DFT-HSE06 predicts that monoclinic calcium promethium copper selenide (CaPmCuSe3) [P21/m] (remark: 4f levels left out) has a calculated smallest direct band-gap energy Eg,dir of 1.27 eV.
DFT-HSE06 predicts that tetragonal cadmium manganese selenide (Cd4MnSe5) [I-4] has a calculated smallest direct band-gap energy Eg,dir of 1.82 eV.
DFT-HSE06 predicts that orthorhombic CdTeO2F2 [Cmcm] has a calculated smallest direct band-gap energy Eg,dir of 5.38 eV and a calculated band gap including spin-orbit coupling of 4.96 eV.
DFT-HSE06 gives monoclinic GePN3 [P21] a calculated smallest direct band-gap energy Eg,dir of 5.52 eV, a D_calc of 4.04 g/cc and an energy relative to competing phases of 29 meV/atom.